Computed values

| formula | functional | interface energy [J/m^2] |
|---|---|---|
| 4H-SiC(000$\bar{1}$)–PtZn interface | r2SCAN | 1.25 |
| α-Ga$_2$O$_3$(0001)–VH$_2$ interface | r2SCAN | -2.29 |
| BeTe(001)–Nb interface | r2SCAN | 0.764 |
| Si(001)–NiSi$_2$ interface, with In segregation | r2SCAN | 0.70 |
| Si(001)–Cr$_3$Si interface, with Al segregation | r2SCAN | 1.70 |
| Si(001)–La$_5$Si$_3$ interface, with In segregation | r2SCAN | 0.12 |
| GaP(001)–Pt interface | r2SCAN | -0.672 |
| 3C-SiC(110)–Au$_3$Zn interface | r2SCAN | 1.78 |
| CdS(000$\bar{1}$)–Au$_3$Cu interface | r2SCAN | 0.63 |
| 6H-SiC(0001)–Ti$_2$Pd interface | r2SCAN | 1.11 |
| CdZnTe$_2$(001)–BaSi$_6$ interface | r2SCAN | -0.93 |
| PdSi on InAs(110) | r2SCAN | 0.68 |